DFT (PBEsol) run on LuOF in R3̄m finished: density = 9.424 g/cm³, mean distance to the nearest neighbour = 2.269 Å, lattice constant a = 3.716 Å, lattice constant c = 18.56 Å, mean distance from the Lu site to its 8 nearest neighbours = 2.300 Å [experiment: a = 3.718, c = 18.52 Å (rhombohedral, hexagonal axes)]